DFT results

| Formula | Symmetry | Theory | Result |
|---|---|---|---|
| BeSiP2 | Pna21 | r2SCAN | unit cell volume 267.4 Å³; number of formula units Z 4 |
| cubic double perovskite strontium aluminum niobate | - | MACE-MPA-0 (machine-learned potential) | unit cell volume (40 atoms) 488.1 Å³ |
| As3 Ga2 In4 P3 | P3m1, No. 156 | HSE06 | unit cell volume 302.8 Å³; number of atoms in the cell 12 |
| cuprous aluminum tetrachloride | P-42c, No. 112 | r2SCAN+rVV10 | unit cell volume 280.4 Å³; number of formula units Z 2 |
| Al8 Cr4 Gd1 | I4/mmm, No. 139 | r2SCAN | unit cell volume 424.1 Å³; number of atoms in the cell 26; volume per atom 16.31 Å³ |
| barium yttrium oxide | Pnma, No. 62 | PBE0 | unit cell volume (28 atoms) 433.2 Å³ |
| Cu2 Se2 Sr1 | P-3m1, No. 164 | MACE-MPA-0 (machine-learned potential) | unit cell volume 107.7 Å³; number of formula units Z 1 |
| Au1 Cu1 Rb2 Se2 | C2/m, No. 12 | SOGGA11 | unit cell volume (12 atoms) 516.0 Å³ |
| Cd1 Fe4 Ta1 | F-43m, No. 216 | HISS | unit cell volume (24 atoms) 352.7 Å³; volume per atom 14.70 Å³ |
| C2 Ta1 Ti1 V1 | C2, No. 5 | optB88-vdW | unit cell volume 121.1 Å³; number of atoms in the cell 10 |
| FeB-type YPt | - | PBEsol | unit cell volume (Z = 4) 171.4 Å³ |
| Ba3 K1 | Fm-3m, No. 225 | PET-OMAD-S (machine-learned potential) | unit cell volume 981.6 Å³; number of atoms in the cell 16; volume per atom 61.35 Å³ |
| monoclinic zirconia | P2_1/c, No. 14 | PBEsol | unit cell volume (12 atoms) 139.8 Å³ |
| vacancy-ordered double perovskite cesium hafnium chloride | - | r2SCAN+rVV10 | unit cell volume 1090 Å³; number of formula units Z 4 |
| Cr1 N3 Nb2 | P-6m2, No. 187 | PBEsol | unit cell volume 116.5 Å³; number of atoms in the cell 12 |
| Al4 Ba1 | I4/mmm, No. 139 | PBE+D3(BJ) | unit cell volume 229.0 Å³; number of atoms in the cell 10; volume per atom 22.90 Å³ |